Calculated properties

CaIrBO5 (P-1) by r²SCAN → theoretical energy gap including spin-orbit interaction 0.00 eV
BiY₂Sb (R-3m) by r2SCAN+rVV10 → theoretical energy gap including spin-orbit interaction 0.00 eV